First-principles data

Mg(NH3)2Cl2 (C2/m), Cl vacancy
functional: r2SCAN+rVV10 with HSE06 band edges
remark: The perfect crystal gains by a distortion that a defect or a carrier set off in another calculation, so it is probably unstable at 0 K, and these numbers are for the undistorted form
number of singly occupied orbitals in the +1 charge state: 0.00
number of singly occupied orbitals in the 0 charge state: 1
number of singly occupied orbitals in the -1 charge state: 0.00

AlGaIn2P4 (P3m1, trigonal)
functional: PET-MAD-S 1.6 (machine-learned potential)
minimum optical phonon frequency ω_min at the Γ point (imaginary modes negative): 48.98 cm⁻¹